Simulation summary

| formula | space group | case | functional | remark | result |
|---|---|---|---|---|---|
| AgLiCs2F4 | I-4, No. 82 | - | r2SCAN shifted to the HSE06 gap | - | refractive index at 589 nm (across c) 1.57; refractive index at 589 nm (along c) 1.59 |
| BiCaNaO3 | C2/c, No. 15 | - | hybrid DFT (HSE06) | - | calculated least direct gap 3.08 eV; calculated band gap with spin-orbit coupling 2.33 eV; calculated least direct gap with spin-orbit coupling 2.33 eV |
| Gd2S3-type Sc2O3 | Pnma, No. 62 | - | DFT (r2SCAN) | - | hole mass (along a) 1.3 m_e; hole mass (along c) 1.6 m_e; hole mass (along b) 2.2 m_e |
| YZn2SrTe4 | P2/m, No. 10 | - | BEEF-vdW | - | energy of formation -0.82 eV/atom |
| Sr2Pd4AlSn3 | P-4m2 | - | DFT (r2SCAN) | - | bulk modulus 83 GPa |
| Al5La3S12 | Ia-3d, No. 230 | - | r2SCAN shifted to the HSE06 gap | - | refractive index at long wavelengths 2.37; electronic permittivity 5.64; refractive index at 589 nm 2.48; Abbe number 17; onset of direct absorption at 1 per μm 3.42 eV; calculated onset above band gap 0.46 eV |
| Rh2BiSe2 | P2_1/m, No. 11 | - | DFT (r2SCAN) | - | field gradient Vzz (Bi) 47.1 ×10²¹ V/m²; field gradient's asymmetry (Bi) 0.26; quadrupole coupling size (Bi) 481 MHz; highest NQR line (Bi) 79.7 MHz |
| V3Ca2O8 | P6_3, No. 173 | - | r2SCAN+U | - | vibrational free energy (50 K) 68 meV/atom; vibrational free energy (100 K) 67 meV/atom; vibrational free energy (200 K) 59 meV/atom; vibrational free energy (298 K) 44 meV/atom; vibrational free energy (600 K) -38 meV/atom; vibrational free energy (1000 K) -202 meV/atom |
| Ni4CaO6 | Cmcm, No. 63 | - | hybrid DFT (HSE06) | - | calculated gap of one spin 3.56 eV |
| TiTl2LiCl6(10-10) surface | R-3, No. 148 | 4.0 Å film | r2SCAN+rVV10 | doubtful: it includes the strain energy of another functional's geometry | surface energy 0.24 J/m2 |
| a-Si–O–Sr (24.1 at.% Si, 62 at.% O and 13.9 at.% Sr) | - | - | r2SCAN+rVV10 | a learned potential made the glass; this method failed its lab check; its conductivities tend to be low | Allen-Feldman thermal conductivity (100 K) 0.361 W/(m K); Allen-Feldman thermal conductivity (150 K) 0.460 W/(m K); Allen-Feldman thermal conductivity (200 K) 0.527 W/(m K); Allen-Feldman thermal conductivity (250 K) 0.575 W/(m K); Allen-Feldman thermal conductivity (400 K) 0.664 W/(m K); Allen-Feldman thermal conductivity (500 K) 0.697 W/(m K) |
| MoDyC2 | Pnma, No. 62 | - | DFT (r2SCAN) | - | plasma frequency 3.26 eV; rms Fermi velocity 4.04 ×10⁵ m/s; resistivity times mean free path 20.6 ×10⁻¹⁶ Ω m²; lowest plasma frequency 2.76 eV; highest plasma frequency 3.82 eV; resistivity times mean free path along best axis 16.3 ×10⁻¹⁶ Ω m² |
| 3R-Lu2CCl2 | - | at 4.5 GPa | r2SCAN+D3(BJ) | - | lowest optical phonon at the zone centre (negative if imaginary) 99.23 cm⁻¹ |
| WFeNdNaO6 | P2_1, No. 4 | - | r2SCAN+U | - | bulk over shear modulus 2.48; longitudinal sound speed 5.45 km/s; transverse sound speed 2.79 km/s; mean sound speed 3.13 km/s; Debye temperature 405 K; minimum lattice thermal conductivity 1.2 W/(m K) |
| Os3RuTi4 | Im-3m, No. 229 | spin-orbit: if heavy | the bands' velocities (r2SCAN, with PBEsol's spin-orbit correction) | - | plasma energy in r2SCAN 4.00 eV |
| LuYCl2Br4 | C2, No. 5 | +1.5% biaxial strain in the (001) plane, other dimensions held | HSE06+D3 | - | mean distance to the nearest neighbour 2.692 Å; shortest distance from Y to its first shell of neighbours 2.649 Å; longest distance from Y to its first shell of neighbours 2.804 Å |